First-principles data

- PtPdSi₂ (P4/mmm, no. 123): PET-OMat-S (machine-learned potential) volume of the conventional unit cell (4 atoms) 57.60 Å³, volume per atom 14.40 Å³